DFT results

r2SCAN meta-GGA predicts that TiPtIn (space group P-62m) has a field gradient Vzz (Ti) of -2.79 ×10²¹ V/m², a field gradient's asymmetry (Ti) of 0.99, a quadrupole coupling size (Ti) of 16.7 MHz, a highest NQR line (Ti) of 3.19 MHz, a field gradient Vzz (In) of 10.3 ×10²¹ V/m² and a field gradient's asymmetry (In) of 0.04. r2SCAN + SOC predicts that mobile holes (h⁺) in CsAl(NH2)4 (space group P4/n) (remark: The holes are so heavy that they may hop rather than move in bands, which the calculation assumes) has a Seebeck coefficient at 900 K (doping 1e+18 per cm³) of 821 μV/K, a Seebeck coefficient at 900 K (doping 1e+19 per cm³) of 623 μV/K, a Seebeck coefficient at 900 K (doping 1e+20 per cm³) of 424 μV/K and a Seebeck coefficient at 900 K (doping 1e+21 per cm³) of 221 μV/K. PET-OMat-S+D3(BJ) (machine-learned potential) gives Ag2ZnSiSe2S2 (space group Pc) a bulk modulus of 62 GPa. DFT (PBEsol) predicts that GeSi3 (space group P3m1) (remark: doubtful: two programs disagree under PBEsol) has a lattice thermal conductivity along the c axis at 300 K of 47.65 W/(m K). Experimentally, Si0.75Ge0.25 (alloy, amorphous) has a thermal conductivity of 0.76 W/(m K) (298 K, sputtered film, out-of-plane). r2SCAN meta-GGA gives Ga5Al3 (space group C2/m) a nearest neighbours (Ga–Al) of 2.82 Å and a nearest neighbours (Ga–Ga) of 2.86 Å. r2SCAN meta-GGA predicts that the (010) surface of Ni2Si (space group Pmmn) (9.4 Å film) has a work function of 5.01 eV. When Ni2Si (Pnma) is measured, the work function is 4.94 eV. r2SCAN meta-GGA predicts that Cu2Te2S (space group C2/m) ((001) in-plane biaxial strain of +3%, no out-of-plane cell relaxation) has a density of states within about 0.2 eV of the Fermi level of 0.442 states/eV per atom, an energy relative to the unstrained cell of 15.65 meV/atom and a mean in-plane stress, positive in tension of 3.396 GPa. r2SCAN meta-GGA predicts that AgCu2PSe4 (space group I-42m) has a mean phonon frequency (Ag) of 72 cm-1, a mean phonon frequency (Cu) of 114 cm-1, a mean phonon frequency (P) of 326 cm-1 and a mean phonon frequency (Se) of 150 cm-1. r2SCAN+D3(BJ) gives Mg3AlGaSe6 (space group R3m) a lowest optical phonon at the zone centre (negative if imaginary) of 23.69 cm⁻¹. r2SCAN0 gives Ca6As3P (space group Cm) (on the lattice of Sr6As3P) a calculated band gap of 2.18 eV. r2SCAN meta-GGA predicts that UMoC2 (space group Pnma) has a largest spin moment within a sphere of 0.95 μB and a best other order less best altermagnet of -3.3 meV per magnetic atom. CHGNet 0.3.0 (machine-learned potential) gives MnCo2Al (space group Fm-3m) a lowest optical phonon at the zone centre (negative if imaginary) of 162.8 cm⁻¹. SevenNet-0 (machine-learned potential) predicts that a Sr-on-Ca substitution (SrCa) (next to 4 Ca and 12 Pt) in Ca3LaPt8 (space group Cm) (sublattice concentration 1/9) has a substitution energy of 0.26 eV. r2SCAN meta-GGA gives La3Ir2Si3 (space group Cmcm) a states at the Fermi level per eV per atom of its element (La 5d) of 0.64, a states at the Fermi level per eV per atom of its element (La 4f) of 0.090, a states at the Fermi level per eV per atom of its element (Ir 5d) of 0.50 and a states at the Fermi level per eV per atom of its element (Si 3p) of 0.48. r2SCAN meta-GGA gives Hf7S12 (space group P-1) an elastic constant (C24) of 2.0 GPa, an elastic constant (C25) of -0.3 GPa, an elastic constant (C26) of -0.4 GPa, an elastic constant (C34) of 0.3 GPa, an elastic constant (C35) of 0.3 GPa and an elastic constant (C36) of -0.3 GPa. PET-OMat-S+D3(BJ) (machine-learned potential) gives Mg2SnCdSe4 (space group C2/m) a formation energy of -0.86 eV/atom.